Computed values

| crystal | symmetry | functional | a-axis Seebeck coefficient α_a (undoped, T = 300 K) [μV/K] | a-axis Seebeck coefficient α_a (undoped, T = 600 K) [μV/K] | a-axis Seebeck coefficient α_a (undoped, T = 900 K) [μV/K] | c-axis Seebeck coefficient α_c (undoped, T = 300 K) [μV/K] | c-axis Seebeck coefficient α_c (undoped, T = 600 K) [μV/K] | c-axis Seebeck coefficient α_c (undoped, T = 900 K) [μV/K] |
|---|---|---|---|---|---|---|---|---|
| InSe (indium selenide) | I4/mmm, No. 139 | HSE06+SOC | 275 | 173 | 129 | -314 | -243 | -214 |